Simulation summary

Al₃Ru₄Hf (space group Pmmm, orthorhombic) by r2SCAN → energy above hull 18 meV/atom, cohesive energy 6.03 eV/atom, states at Fermi level 0.73 per eV per atom, unenhanced Sommerfeld coefficient 13.76 mJ/(mol K²), density 9.69 g/cm³, formation energy with spin-orbit coupling -0.743 eV/atom
Cr₄SiSe₈ (space group F-43m, cubic) by r²SCAN, quasi-harmonic to first order, at constant pressure, with the electrons' part, if any → heat capacity at constant pressure at 300 K by r2SCAN 303 J/(mol K)